We ran r²SCAN on Al2O3 (R-3) and found that its calculated least direct gap is 6.39 eV. As measured, Al2O3 (α, R-3c) has a band gap of 8.7 eV (single crystal). When intermetallic Ba2Zn5In (#63) is calculated with r²SCAN, the reflectance (450 nm) is 47 %, the reflectance (550 nm) is 54 %, the reflectance (633 nm) is 63 % and the reflectance (650 nm) is 65 %. We ran r2SCAN+rVV10 on cubic C(110) grown on rhombohedral double perovskite Ba2BiSbO6(10-14) and found that its shortest distance across is 1.37 Å. When C12H11ClN2O8 (#15) is calculated with r2SCAN+rVV10 shifted to the HSE06 gap, the refractive index at 589 nm (perpendicular to the bc plane) is 1.51, the refractive index at 589 nm (along b) is 1.81 and the refractive index at 589 nm (along c) is 1.84. We ran r2SCAN+rVV10 on a film of Ni(001) on BeAl2O4(100) (remark: this method failed a lab check: a work of adhesion's change between two substrates) and found that its work of separation is 1.95 J/m², its work of adhesion (at most twice the metal's surface energy) is 1.95 J/m² and its contact angle is 109 degrees. When Zn on the Ni site (ZnNi) (site 2 of 3) in intermetallic Fe2Pd3Ni3 (#47) (1 of 12 replaced) is calculated with GGA-PBEsol, the density of states within about 0.4 eV of the Fermi level is 0.931 states/eV per atom, the spin polarisation near the Fermi level is -62.59 % and the largest spin moment on one atom is 3.121 μB. We ran r²SCAN on lanthanum ytterbium sulfide (LaYbS3) (#62) (absolute temperature 600 K) and found that its median free path (heat carriers) is 8.3 nm, its median speed (heat carriers) is 1.8 km/s and its median lifetime (heat carriers) is 3.4 ps. We ran r2SCAN+rVV10 with HSE06 band edges on P-6m2 InSe(0001) on R3m MoS2(0001) and found that its valence offset (film less substrate) is 0.04 eV and its conduction offset (film less substrate) is -0.26 eV. When S3SeZr6 (#38) is calculated with r2SCAN+rVV10, the volume is 19.8 Å³ per atom. When Ti2TaCN2 (Immm) is calculated with r²SCAN, the energy of formation is -1.45 eV per atom. When the (001) facet of barium antimonide (Ba5Sb4) (#64) (terminated by 2 Ba, with Sb beneath, from the bulk band edges) is calculated with HSE, the surface ionization energy is 2.40 eV. We ran r2SCAN+rVV10 and r2SCAN on LaPS4 (#142) and found that its strongest Raman line is 424 cm-1, its strongest Raman line percent of area is 35, its strongest Raman line efficiency is 1200 ×10⁻⁹ per cm per sr, its total Raman efficiency is 3400 ×10⁻⁹ per cm per sr and its mean electronic permittivity is 5.23. We ran r2SCAN+rVV10 on silver gallium telluride (Ag5GaTe6) (#12) and found that its band centre from the Fermi level (filled shells, Te 5s) is -11.33 eV, its electrons per atom (filled shells, Te 5p) is 4.5 and its band centre from the Fermi level (filled shells, Te 5p) is -2.86 eV. When Gd2ReB6 (Pbam) is calculated with r²SCAN, the site moments (Re) is -0.16 μB. When Ca2NiPd3Sn4 (P-4m2) is calculated with r²SCAN, the interband ε2 (3 eV) is 4.8 and the interband ε2 (5 eV) is 7.4. When Zr6Mn7 (C2/m) is calculated with r2SCAN+rVV10, the bulk modulus is 88 GPa. We ran r²SCAN on KLiTiF6 (P312) and found that its mean phonon frequency (K) is 124 cm-1, its mean phonon frequency (Li) is 340 cm-1, its mean phonon frequency (Ti) is 361 cm-1 and its mean phonon frequency (F) is 287 cm-1. When intermetallic Mg6PdAg2 (#164) is calculated with r²SCAN, the mean Bader charge (Mg) is 1.35 e, the mean Bader charge (Pd) is -2.17 e and the mean Bader charge (Ag) is -2.97 e. When Ag on the Au site (AgAu) in intermetallic YNiAu (#14) (1 of 8 replaced) is calculated with r2SCAN+SOC, the density of states within about 0.4 eV of the Fermi level is 0.638 states/eV per atom. When CsPbCO3F (P-6m2) (+1.5% biaxial strain in the (0001) plane) is calculated with PBEsol0, the lowest optical phonon at the zone centre (negative if imaginary) is -45.58 cm⁻¹. We ran vdW-DF-cx on Al2Fe3O12Si3 garnet and found that its energy of formation is -2.32 eV per atom. When it is measured, the formation enthalpy is -5264.7 kJ/mol (almandine, 298 K). When gold fluoride (Au2F) (#5) is calculated with r²SCAN, the states at the Fermi level is 0.26 per eV per atom. We ran r²SCAN on intermetallic Y2Ag3Ga (#25) and found that its states at the Fermi level is 0.50 per eV per atom. We ran r2SCAN+U on cesium nickel cobalt fluoride (Cs2Ni3CoF12) (#12) and found that its site moments (Co) is -3.14 μB. We ran r2SCAN+rVV10 on the (211) facet of zinc-blende cadmium(II) telluride (#216) and found that its surface energy is 0.50 J/m². We ran r2SCAN+rVV10 on Al2ClISe2 (#8) and found that its mean electron mass is 0.43 electron masses. We ran r²SCAN on palladium silver oxide (PdAgO2) (#47) and found that its density of states within about 0.4 eV of the Fermi level is 0.396 states/eV per atom. We ran r2SCAN shifted to the HSE06 gap on La2MoO10Se2 (#2) and found that its refractive index at 589 nm (at 59° from a) is 1.97, its refractive index at 589 nm (at 31° from b) is 2.01 and its refractive index at 589 nm (at 33° from c) is 2.02. When C4H3N2O3PZn (#14) is calculated with r2SCAN+rVV10, the hydrostatic bulk modulus is 19.6 GPa. When AsI2NZn4 (#82) is calculated with r2SCAN shifted to the HSE06 gap, the refractive index at 589 nm (across c) is 2.75 and the refractive index at 589 nm (along c) is 2.61. We ran HSE on lead(II) oxalate (#2) and found that its calculated least direct gap is 4.18 eV, its calculated band gap with spin-orbit coupling is 4.09 eV and its calculated least direct gap with spin-orbit coupling is 4.11 eV. We ran r2SCAN+U on nickel palladium gallium fluoride (NiPdGaF6) (#15) and found that its net moment is 0.00 μB per atom.